DFT results

* MgMnRhPt, (110) film, about 9 Å thick, with Zn for the outermost Mg: HISS calculated bandgap energy 0.00 eV
* Pb₃TeO₄I₂ (Amm2, orthorhombic): DFT (r2SCAN) occupation n_5p per Te atom 2.0, occupied Te 5p band centre relative to the VBM -4.51 eV, occupation n_5p per I atom 5.4, occupied I 5p band centre relative to the VBM -1.28 eV, occupation n_2p per O atom 4.9, occupied O 2p band centre relative to the VBM -3.06 eV
* Sc₂FeGe₂ (Pbam, orthorhombic): DFT (r2SCAN) occupation n_3d per Sc atom 1.9, mean energy of the filled scandium 3d states measured from the Fermi level -1.96 eV, occupation n_3d per Fe atom 6.7, mean energy of the filled iron 3d states measured from the Fermi level -2.45 eV, occupation n_4s per Ge atom 1.4, mean energy of the filled germanium 4s states measured from the Fermi level -9.14 eV
* a-O₀.₆Al₀.₄, Se atom occupying an Al site (Se(Al)), mean over sites: hybrid DFT (HSE06) (remark: this method missed its lab check; a learned potential made the glass) unrelaxed charge transition level from E_VBM, +3 → +2 in the +3 geometry 3.23 eV, unrelaxed charge transition level, energy below E_CBM, +3 → +2 in the +3 geometry 2.27 eV, unrelaxed charge transition level from E_VBM, +2 → +1 in the +2 geometry 2.14 eV, unrelaxed charge transition level, energy below E_CBM, +2 → +1 in the +2 geometry 3.33 eV, unrelaxed charge transition level from E_VBM, 0 → +1 in the 0 geometry 0.65 eV, unrelaxed charge transition level, energy below E_CBM, 0 → +1 in the 0 geometry 4.82 eV
* octalithium plumbate (R3̄, rhombohedral), Mg atom occupying a Li lattice site (Mg(Li)), site 6c at 0 0 0.35, in the growth that favours it most: r²SCAN with HSE06 band edges (remark: further charges may be stable) defect formation energy E^f for a mid-gap Fermi level 0.17 eV
* ScIrSi (Pnma, orthorhombic), conduction electrons: r²SCAN with spin–orbit coupling (remark: The undoped crystal's own electrons and holes change the coefficient by 10 μV/K or more up to 10²¹ per cm³ at 300 K, up to 10²¹ at 600 K and up to 10²¹ at 900 K, and the second set's often at heavier doping and lower temperature too. Those values hang on the overlap, and on giving electrons and holes the same relaxation time. HSE06 gives these bands no gap) peak τ-scaled power factor σS²/τ at 300 K 0.60 ×10¹⁰ W/(m K² s), peak τ-scaled power factor σS²/τ at 600 K 1.8 ×10¹⁰ W/(m K² s), peak τ-scaled power factor σS²/τ at 900 K 3.0 ×10¹⁰ W/(m K² s)
* Cu₂MgSiSe₃S (Cm, monoclinic): r²SCAN with spin–orbit coupling intrinsic electrical conductivity in the most conductive direction divided by the relaxation time at 900 K 0.0010 ×10¹⁸ per Ω m s, electrical conductivity divided by relaxation time (undoped, second-best conducting axis, 900 K) 0.00097 ×10¹⁸ per Ω m s, smallest eigenvalue of the σ/τ tensor at zero doping and 900 K 0.00090 ×10¹⁸ per Ω m s
* Zr₆NiSe₂ (P6̄2m, hexagonal): DFT (r2SCAN) width of the energy range where the principal components of Re ε differ in sign 0.00 eV, average interband ε₂ between 800 and 2500 nm 41
* LaIr₂Zn₅ (Immm, orthorhombic): DFT (r2SCAN) shear modulus 31.0 GPa, Young's modulus (Y) 81.8 GPa, Poisson's ratio 0.32, ρ_calc 9.85 g/cm³, bulk modulus of elasticity 76.1 GPa, universal elastic anisotropy index 0.74
* Hf3NbC2N2 (R-3m): DFT (r2SCAN) mean atoms-in-molecules (AIM) basin volume for Hf 11.0 Å3, mean atoms-in-molecules (AIM) basin volume for Nb 11.2 Å3, mean atoms-in-molecules (AIM) basin volume for C 12.5 Å3, mean atoms-in-molecules (AIM) basin volume for N 12.4 Å3
* Ni₂Sb₃Te (Pm, monoclinic): r²SCAN+rVV10 net magnetization 0.00 Bohr magnetons per atom
* Y₃Pt₄Ga₂ (C2/m, monoclinic): DFT (r2SCAN) main component V_zz of the EFG tensor at Ga 10.4 ×10²¹ V/m², (V_xx − V_yy)/V_zz at the Ga site 0.14, magnitude of the Ga quadrupole coupling constant 43.2 MHz, frequency of the uppermost Ga NQR line 21.7 MHz